Crystal & Symmetry & Method & Result \\
\hline
CrSi2-type TaGe$_2$ & - & DFT (r2SCAN) & unscreened Drude ħω_p 3.83 eV; lowest plasmon energy 19.87 eV; percentage of solar radiation absorbed by an opaque slab 45 %; light transmittance τ$_v$ of a 10 nm layer 12 %; bandwidth of hyperbolic dispersion 0.00 eV; average interband contribution to Im(ε) in the 800–2500 nm range 28 \\
monoclinic Y$_6$SbAs$_2$S$_3$ & C2/m, No. 12 & DFT (r2SCAN) & unscreened Drude ħω_p 4.00 eV; lowest principal unscreened plasma frequency 3.54 eV; lowest plasmon energy 1.60 eV; spectral width of the transmission window above the plasmon 0.00 eV; percentage of solar radiation absorbed by an opaque slab 55 %; light transmittance τ$_v$ of a 10 nm layer 66 % \\